Q: What does r²SCAN+rVV10 give for Ca3Pd2H7 (I4/mmm)?
A: The largest minus smallest principal plasma frequency is 4.75 eV.